YCuCoP2 [#119]
functional: PBEsol
unit cell volume (10 atoms): 138.9 Å³

LaCo2B2 [#139]
functional: PBE
conventional cell volume (10 atoms): 132.9 Å³

Sc3VP4 [#156]
functional: HSE06
cell volume V: 138.8 Å³
number of formula units Z: 1

MgLa2BiO6 [#148]
functional: r2SCAN
unit cell volume (hexagonal axes): 423.4 Å³
number of atoms in the cell: 30

NbW3CN3 [#156]
functional: r2SCAN+D3(BJ)-ATM
unit cell volume (Z = 1): 83.11 Å³

Nb2WSi3C6 [#156]
functional: PET-OMat-S (machine-learned potential)
unit cell volume (Z = 1): 146.2 Å³
volume per atom: 12.19 Å³

Nb3Se2 [#139]
functional: r2SCAN+rVV10
volume of the conventional unit cell: 195.6 Å³
number of formula units Z: 2

PtSn2 [I4/mmm]
functional: PBE+D3(BJ)
conventional cell volume (6 atoms): 129.0 Å³
volume per atom: 21.50 Å³

Mg2Cu [#123]
functional: EAM (force field)
unit cell volume: 69.44 Å³
number of atoms in the cell: 3
volume per atom: 23.15 Å³

calcium dihydride [#136]
functional: r2SCAN
conventional cell volume: 94.35 Å³
number of formula units Z: 2
volume per atom: 15.73 Å³

ordered Hf0.5Ti2.5Co2Li3 [#38]
functional: MACE-MPA-0 (machine-learned potential)
cell volume (32 atoms): 487.9 Å³
volume per atom: 15.25 Å³

SnPt2S2Se4 [Cm]
functional: optB88-vdW
volume of the conventional unit cell (Z = 2): 408.4 Å³